formula; symmetry; functional; remark; mixing energy relative to Hf2Zr2Se7Te and Hf2Pt2Se7Te in the Pm structure [meV/atom]
Hf2ZrPtSe7Te; Pm, monoclinic; PET-OMAD-S (machine-learned potential); doubtful: it includes the strain energy of another functional's geometry; 22.34